formula & space group & case & theory & remark & result \\
\hline
normal spinel magnesium aluminate & - & antisite magnesium on the aluminum sublattice & r²SCAN with HSE06 band edges & further charges may be stable & (0/-1) CTL above the VBM 1.67 eV; (0/-1) CTL below the CBM 5.51 eV \\
ScInO3 & R-3 & Mg on In's site & HSE06 & further charges may be stable & (0/-1) CTL above the VBM 0.75 eV; (0/-1) CTL below the CBM 4.13 eV \\
wurtzite gallium nitride & P63mc, no. 186 & pair made of a nitrogen-site vacancy and a substitutional zinc impurity at the gallium site & r2SCAN & - & (+2/0) CTL above the VBM 0.33 eV \\
monoclinic zirconia & P21/c, no. 14 & substitutional phosphorus impurity at the zirconium site & r²SCAN with HSE06 band edges & - & (+1/-1) CTL above the VBM 3.21 eV; (+1/-1) CTL below the CBM 1.99 eV \\
GaO (gallium monoxide) & P41212, no. 92 & substitutional fluorine impurity at the oxygen site & DD-RSH-CAM & further charges may be stable & (+1/-1) CTL above the VBM 4.13 eV; (+1/-1) CTL below the CBM 1.97 eV \\
3R-silver indium oxide & - & substitutional chlorine impurity at the oxygen site & r²SCAN with HSE06 band edges & further charges may be stable & (+1/0) CTL above the VBM 1.56 eV; (+1/0) CTL below the CBM 0.06 eV \\
CuY3GeS7 & P63, no. 173 & germanium-site vacancy & HSE06 & further charges may be stable & (0/-2) CTL above the VBM 1.27 eV; (0/-2) CTL below the CBM 1.59 eV \\
Li4GeO4 (lithium orthogermanate) & Cmcm, no. 63 & substitutional antimony impurity at the germanium site & r²SCAN with HSE06 band edges & - & (+1/0) CTL above the VBM 3.71 eV; (+1/0) CTL below the CBM 2.48 eV; (0/-1) CTL above the VBM 4.68 eV; (0/-1) CTL below the CBM 1.51 eV \\
SrSeO3 (strontium selenite) & P21/m, no. 11 & substitutional fluorine impurity at the oxygen site, reduced coordinates (0.83, 0.25, 0.89), position 2e & DD-RSH-CAM & - & (+1/0) CTL above the VBM 3.72 eV; (+1/0) CTL below the CBM 3.07 eV; (0/-1) CTL above the VBM 3.97 eV; (0/-1) CTL below the CBM 2.82 eV \\
diamond cubic silicon & Fd-3m, no. 227 & pair made of substitutional selenium and substitutional platinum & HSE06 & - & (+2/+1) CTL above the VBM 0.31 eV; (+2/+1) CTL below the CBM 0.83 eV; (+1/0) CTL above the VBM 0.70 eV; (+1/0) CTL below the CBM 0.44 eV \\
Hf2CN4 & P-3m1, no. 164 & hydrogen interstitial & HSE06 & - & (+1/-1) CTL above the VBM 2.23 eV; (+1/-1) CTL below the CBM 1.31 eV \\
zinc-blende GeSi & F-43m, no. 216 & substitutional hafnium impurity at the silicon site & r²SCAN with HSE06 band edges & - & (+1/0) CTL above the VBM 0.15 eV; (+1/0) CTL below the CBM 0.94 eV \\
C10H6N2O4 & P-1, no. 2 & substitutional chlorine impurity at the oxygen site, 2i position, fractional coordinates 0.29, 0.43, 0.92 & r²SCAN+rVV10 with HSE06 band edges & - & (+1/0) CTL above the VBM 0.66 eV; (+1/0) CTL below the CBM 2.18 eV; (0/-1) CTL above the VBM 2.74 eV; (0/-1) CTL below the CBM 0.10 eV \\
Pr2(HPO3)3·H2O & P21/c, no. 14 & hydrogen-site vacancy, reduced coordinates (0.14, 0.75, 0.33), position 4e & r²SCAN with HSE06 band edges & 4f levels left out & (+1/0) CTL above the VBM 2.69 eV; (+1/0) CTL below the CBM 4.74 eV; (0/-1) CTL above the VBM 3.95 eV; (0/-1) CTL below the CBM 3.48 eV \\
rutile germanium dioxide & - & pair made of a hydrogen interstitial and an oxygen-site vacancy & r2SCAN & the atom fills the vacancy; at or just beyond a band edge in HSE06 & (+1/-1) CTL above the VBM 3.03 eV \\
ZnLa2BaO5 & I4/mcm, no. 140 & substitutional lithium impurity at the zinc site & r²SCAN with HSE06 band edges & - & (+1/0) CTL above the VBM 0.55 eV; (+1/0) CTL below the CBM 4.11 eV; (0/-1) CTL above the VBM 0.66 eV; (0/-1) CTL below the CBM 3.99 eV \\
InSbSe & Pm & interstitial H & HSE06 & - & (+1/-1) CTL above the VBM 0.90 eV; (+1/-1) CTL below the CBM 0.46 eV \\
ZrCuSiAs-type ZnLaAsO & P4/nmm, no. 129 & oxygen-site vacancy & HSE06 & further charges may be stable & (+2/+1) CTL above the VBM 0.54 eV; (+2/+1) CTL below the CBM 0.77 eV \\
PbNaB5O9 & P21/c, no. 14 & substitutional dysprosium impurity at the sodium site & r²SCAN with HSE06 band edges & further charges may be stable; 4f levels left out & (+2/+1) CTL above the VBM 4.55 eV; (+2/+1) CTL below the CBM 1.39 eV; (+1/0) CTL above the VBM 4.82 eV; (+1/0) CTL below the CBM 1.13 eV \\
AlGaP2 & P-4m2, no. 115 & phosphorus-site vacancy & HSE06 & further charges may be stable & (+3/+1) CTL above the VBM 0.29 eV; (+3/+1) CTL below the CBM 1.99 eV; (+1/-1) CTL above the VBM 1.53 eV; (+1/-1) CTL below the CBM 0.76 eV \\
Sr4SeS3 & C2/m, no. 12 & native strontium interstitial & r²SCAN+rVV10 with HSE06 band edges & further charges may be stable & (+2/+1) CTL above the VBM 3.15 eV; (+2/+1) CTL below the CBM 0.12 eV \\
RhPSe & P213, no. 198 & phosphorus-site vacancy & r²SCAN with HSE06 band edges & further charges may be stable & (+1/0) CTL above the VBM 0.84 eV; (+1/0) CTL below the CBM 1.00 eV \\
PrOBr & P4/nmm & N on O's site & HSE06 & 4f levels left out & (+2/0) CTL above the VBM 1.46 eV; (+2/0) CTL below the CBM 4.07 eV; (0/-1) CTL above the VBM 1.65 eV; (0/-1) CTL below the CBM 3.88 eV \\
löllingite (iron diarsenide) & - & substitutional silicon impurity at the arsenic site & r²SCAN with HSE06 band edges & further charges may be stable & (+2/-1) CTL above the VBM 0.41 eV; (+2/-1) CTL below the CBM 0.90 eV \\